DFT results

compound; space group; theory; result
Y8CoZn2; C2/m, No. 12; r2SCAN; "energy above hull 36 meV/atom; cohesive energy 3.83 eV/atom; states at Fermi level 0.51 per eV per atom; unenhanced Sommerfeld coefficient 13.3 mJ/(mol K²); density 5.10 g/cm³"
nickel digermanide (NiGe2); Fm-3m, No. 225; r2SCAN; "energy above hull 63 meV/atom; cohesive energy 4.25 eV/atom; states at Fermi level 0.34 per eV per atom; unenhanced Sommerfeld coefficient 2.40 mJ/(mol K²); density 7.39 g/cm³"
RbCuGaF6; C2, No. 5; r2SCAN; "isochoric heat capacity (50 K) 52.2 J/(mol K); isochoric heat capacity (100 K) 103.5 J/(mol K); isochoric heat capacity (200 K) 164.7 J/(mol K); isochoric heat capacity (298 K) 191.7 J/(mol K); isochoric heat capacity (600 K) 215.1 J/(mol K); isochoric heat capacity (1000 K) 221.4 J/(mol K)"
Zn2PtO4; Imma, No. 74; r2SCAN; "vibrational entropy (50 K) 9.1 J/(mol K); vibrational entropy (100 K) 34.3 J/(mol K); vibrational entropy (200 K) 88.9 J/(mol K); vibrational entropy (298 K) 136.5 J/(mol K); vibrational entropy (600 K) 241.5 J/(mol K); vibrational entropy (1000 K) 326.9 J/(mol K)"
CaYSe2F; P4/nmm, No. 129; r2SCAN; "isochoric heat capacity (50 K) 38.0 J/(mol K); isochoric heat capacity (100 K) 79.5 J/(mol K); isochoric heat capacity (200 K) 109.0 J/(mol K); isochoric heat capacity (298 K) 117.0 J/(mol K); isochoric heat capacity (600 K) 122.5 J/(mol K); isochoric heat capacity (1000 K) 124.0 J/(mol K)"
Cs2AgCuBr4Cl2; I4/mmm, No. 139; r2SCAN+rVV10; "energy above hull 13 meV/atom; cohesive energy 2.96 eV/atom; states at Fermi level 0.07 per eV per atom; unenhanced Sommerfeld coefficient 1.6 mJ/(mol K²); density 4.70 g/cm³"
La3CoGa3Ge2; P-62m, No. 189; r2SCAN; "energy above hull 105 meV/atom; cohesive energy 4.32 eV/atom; states at Fermi level 0.38 per eV per atom; unenhanced Sommerfeld coefficient 8.19 mJ/(mol K²); density 6.92 g/cm³"
NbMn2Ga5; I4/mmm, No. 139; r2SCAN; "energy above hull 57 meV/atom; cohesive energy 3.62 eV/atom; states at Fermi level 0.41 per eV per atom; unenhanced Sommerfeld coefficient 7.76 mJ/(mol K²); density 7.79 g/cm³"
Ca2Pd3Si; R-3m, No. 166; r2SCAN; "energy above hull 0.0 meV/atom; cohesive energy 4.35 eV/atom; states at Fermi level 0.24 per eV per atom; unenhanced Sommerfeld coefficient 3.36 mJ/(mol K²); density 6.51 g/cm³"
Sc5NiAg4; P4/mmm, No. 123; r2SCAN; "energy above hull 11 meV/atom; cohesive energy 3.92 eV/atom; states at Fermi level 0.70 per eV per atom; unenhanced Sommerfeld coefficient 16.6 mJ/(mol K²); density 6.24 g/cm³"
MgGa2SiN4; I-42m, No. 121; PBEsol; "lowest optical phonon at the zone centre (negative if imaginary) 205.3 cm⁻¹; mean linear thermal expansion coefficient at 300 K 3.605 10⁻⁶/K; mean Grüneisen parameter at 300 K 0.802; heat capacity at constant pressure at 300 K 132.88 J/(mol K); entropy at 298.15 K 110.80 J/(mol K)"
Sr3SSe2; Immm; PBEsol; "lowest optical phonon at the zone centre (negative if imaginary) 90.21 cm⁻¹; mean electronic relative permittivity 5.236; mean linear thermal expansion coefficient at 300 K 13.80 10⁻⁶/K; mean Grüneisen parameter at 300 K 1.423; heat capacity at constant pressure at 300 K 147.00 J/(mol K); entropy at 298.15 K 232.14 J/(mol K)"
Zr8Zn; I4/mmm; r2SCAN; "energy above hull 72 meV/atom; cohesive energy 5.22 eV/atom; states at Fermi level 1.07 per eV per atom; unenhanced Sommerfeld coefficient 22.77 mJ/(mol K²); density 6.61 g/cm³"
NiAlSb; F-43m, No. 216; PBEsol+DMFT; electronic heat capacity coefficient γ 2.109 mJ/(mol K²)
Cu2ZnO4; R3m; r2SCAN; "vibrational entropy (50 K) 5.6 J/(mol K); vibrational entropy (100 K) 27.3 J/(mol K); vibrational entropy (200 K) 82.6 J/(mol K); vibrational entropy (298 K) 132.3 J/(mol K); vibrational entropy (600 K) 239.4 J/(mol K); vibrational entropy (1000 K) 325.5 J/(mol K)"
Mg14NiVO16; P4/mmm, No. 123; r2SCAN+U; "vibrational entropy (50 K) 6 J/(mol K); vibrational entropy (100 K) 48 J/(mol K); vibrational entropy (200 K) 240 J/(mol K); vibrational entropy (298 K) 445 J/(mol K); vibrational entropy (600 K) 918 J/(mol K); vibrational entropy (1000 K) 1309 J/(mol K)"